DFT results

Within r2SCAN, LiNpHfS₄ (space group Imma, no. 74) is found to have a field gradient Vzz (Li) of 0.02 ×10²¹ V/m², a field gradient Vzz (Hf) of -9.08 ×10²¹ V/m², a field gradient's asymmetry (Hf) of 0.18, a quadrupole coupling size (Hf) of 740 MHz and a highest NQR line (Hf) of 158 MHz.
Within r2SCAN, LaIn₂Ga₂ (space group I4/mmm, no. 139) is found to have a field gradient Vzz (La) of 5.09 ×10²¹ V/m², a field gradient's asymmetry (La) of 0.00, a quadrupole coupling size (La) of 25.4 MHz, a highest NQR line (La) of 5.43 MHz, a field gradient Vzz (In) of -6.31 ×10²¹ V/m² and a field gradient's asymmetry (In) of 0.00.
Within r2SCAN, Sc6IrGe2 (space group P-62m) is found to have a field gradient Vzz (Ge) of 2.84 ×10²¹ V/m², a field gradient's asymmetry (Ge) of 0.00, a quadrupole coupling size (Ge) of 13.5 MHz and a highest NQR line (Ge) of 2.24 MHz.
Within r2SCAN, KFeInH₆ (space group P312, no. 149) is found to have a field gradient Vzz (K) of -2.76 ×10²¹ V/m², a field gradient's asymmetry (K) of 0.00, a quadrupole coupling size (K) of 4.02 MHz, a highest NQR line (K) of 2.01 MHz, a field gradient Vzz (Fe) of 0.77 ×10²¹ V/m² and a field gradient's asymmetry (Fe) of 0.00.
LaZrSn (space group I4/mmm, no. 139) was studied in r2SCAN, where its field gradient Vzz (La) equals -1.32 ×10²¹ V/m², its field gradient's asymmetry (La) equals 0.00, its quadrupole coupling size (La) equals 6.57 MHz, its highest NQR line (La) equals 1.41 MHz, its field gradient Vzz (Zr) equals 2.14 ×10²¹ V/m² and its field gradient's asymmetry (Zr) equals 0.16.
Within r2SCAN, CaNi₂Zn₉ (space group P6/mmm, no. 191) is found to have a field gradient Vzz (Ca) of 1.18 ×10²¹ V/m², a field gradient's asymmetry (Ca) of 0.00, a quadrupole coupling size (Ca) of 1.17 MHz, a highest NQR line (Ca) of 0.250 MHz, a field gradient Vzz (Ni) of 2.77 ×10²¹ V/m² and a field gradient's asymmetry (Ni) of 0.00.
Within r2SCAN, BaBiO₂Cl (space group Cmcm, no. 63) is found to have a field gradient Vzz (Ba) of 3.03 ×10²¹ V/m², a field gradient's asymmetry (Ba) of 0.63, a quadrupole coupling size (Ba) of 17.3 MHz, a highest NQR line (Ba) of 9.18 MHz, a field gradient Vzz (Bi) of -42.1 ×10²¹ V/m² and a field gradient's asymmetry (Bi) of 0.37.
Within r2SCAN+U+rVV10, Rb3PbCr2Br9 (space group Cm) is found to have a field gradient Vzz (Pb) of -5.64 ×10²¹ V/m² and a field gradient's asymmetry (Pb) of 0.65.
Within r2SCAN+rVV10, ZrTi₄Te₈ (space group R-3m, no. 166) is found to have a field gradient Vzz (Zr) of 2.73 ×10²¹ V/m², a field gradient's asymmetry (Zr) of 0.00, a quadrupole coupling size (Zr) of 11.6 MHz and a highest NQR line (Zr) of 3.49 MHz.
TiNi₂ZnAl₄ (space group I4/mmm, no. 139) was studied in r2SCAN, where its field gradient Vzz (Al) equals 1.94 ×10²¹ V/m², its field gradient's asymmetry (Al) equals 0.48, its quadrupole coupling size (Al) equals 6.87 MHz and its highest NQR line (Al) equals 1.98 MHz.
Zr₃NbN₄ (space group R-3m, no. 166) was studied in r2SCAN, where its field gradient Vzz (Nb) equals -0.57 ×10²¹ V/m², its field gradient's asymmetry (Nb) equals 0.00, its quadrupole coupling size (Nb) equals 4.38 MHz and its highest NQR line (Nb) equals 0.730 MHz.
Within r2SCAN, Zr₂Pt₂InSb (space group I-42d, no. 122) is found to have a field gradient Vzz (Zr) of -2.76 ×10²¹ V/m², a field gradient's asymmetry (Zr) of 0.91, a quadrupole coupling size (Zr) of 11.8 MHz, a highest NQR line (Zr) of 3.15 MHz, a field gradient Vzz (In) of -0.60 ×10²¹ V/m² and a field gradient's asymmetry (In) of 0.00.
Within r2SCAN, Pd2AgZn5 (space group I4/mmm) is found to have a field gradient Vzz (Pd) of 1.01 ×10²¹ V/m², a field gradient's asymmetry (Pd) of 0.00, a quadrupole coupling size (Pd) of 16.1 MHz, a highest NQR line (Pd) of 4.82 MHz, a field gradient Vzz (Ag) of -3.07 ×10²¹ V/m² and a field gradient's asymmetry (Ag) of 0.00.
Within r2SCAN, Zr5Ni2Pt (space group I4/mcm) is found to have a field gradient Vzz (Ni) of 5.35 ×10²¹ V/m², a field gradient's asymmetry (Ni) of 0.39, a quadrupole coupling size (Ni) of 20.9 MHz and a highest NQR line (Ni) of 10.7 MHz.
Within r2SCAN, YH₃ (space group P6₃cm, no. 185) is found to have a field gradient Vzz (Y) of 3.65 ×10²¹ V/m² and a field gradient's asymmetry (Y) of 0.40.
Within r2SCAN, Cu₂ZnTiS₄ (space group I-42m, no. 121) is found to have a field gradient Vzz (Cu) of -1.09 ×10²¹ V/m², a field gradient's asymmetry (Cu) of 0.00, a quadrupole coupling size (Cu) of 5.78 MHz, a highest NQR line (Cu) of 2.89 MHz, a field gradient Vzz (Zn) of 1.08 ×10²¹ V/m² and a field gradient's asymmetry (Zn) of 0.00.
Within r2SCAN+U, Cs₂PuCl₄F₂ (space group C2/m, no. 12) is found to have a field gradient Vzz (Cs) of 4.17 ×10²¹ V/m², a field gradient's asymmetry (Cs) of 0.72, a quadrupole coupling size (Cs) of 0.346 MHz, a highest NQR line (Cs) of 0.070 MHz, a field gradient Vzz (Cl) of 5.70 ×10²¹ V/m² and a field gradient's asymmetry (Cl) of 0.37.
Y₂MgPd (space group P4/mmm, no. 123) was studied in r2SCAN, where its field gradient Vzz (Pd) equals -3.07 ×10²¹ V/m², its field gradient's asymmetry (Pd) equals 0.00, its quadrupole coupling size (Pd) equals 48.9 MHz and its highest NQR line (Pd) equals 14.7 MHz.
Within r2SCAN, MgRuAl (space group I4mm) is found to have a field gradient Vzz (Mg) of -0.39 ×10²¹ V/m², a field gradient's asymmetry (Mg) of 0.00, a quadrupole coupling size (Mg) of 1.87 MHz, a highest NQR line (Mg) of 0.561 MHz, a field gradient Vzz (Ru) of 5.54 ×10²¹ V/m² and a field gradient's asymmetry (Ru) of 0.00.
Within r2SCAN+rVV10, PbIrF₇ (space group P-1, no. 2) is found to have a field gradient Vzz (Pb) of -24.7 ×10²¹ V/m² and a field gradient's asymmetry (Pb) of 0.93.
Within r2SCAN, Hf₂ZrNiPd₃As₄ (space group Pm, no. 6) is found to have a field gradient Vzz (Zr) of 5.02 ×10²¹ V/m², a field gradient's asymmetry (Zr) of 0.97, a quadrupole coupling size (Zr) of 21.4 MHz, a highest NQR line (Zr) of 5.68 MHz, a field gradient Vzz (Ni) of 0.83 ×10²¹ V/m² and a field gradient's asymmetry (Ni) of 0.62.
RbYPo₂ (space group R-3m, no. 166) was studied in r2SCAN+rVV10, where its field gradient Vzz (Po) equals -0.54 ×10²¹ V/m² and its field gradient's asymmetry (Po) equals 0.00.
Nb₂CuZn (space group P4/mmm, no. 123) was studied in r2SCAN, where its field gradient Vzz (Nb) equals 3.96 ×10²¹ V/m², its field gradient's asymmetry (Nb) equals 0.00, its quadrupole coupling size (Nb) equals 30.6 MHz, its highest NQR line (Nb) equals 5.10 MHz, its field gradient Vzz (Cu) equals -3.09 ×10²¹ V/m² and its field gradient's asymmetry (Cu) equals 0.00.
Within r2SCAN, ScFe₅Ga₇ (space group Imm2, no. 44) is found to have a field gradient Vzz (Sc) of 1.46 ×10²¹ V/m², a field gradient's asymmetry (Sc) of 0.43, a quadrupole coupling size (Sc) of 7.77 MHz and a highest NQR line (Sc) of 1.63 MHz.